BaTe [Fm-3m], in the PbTe lattice by PBE0 -> computed band gap 1.8 eV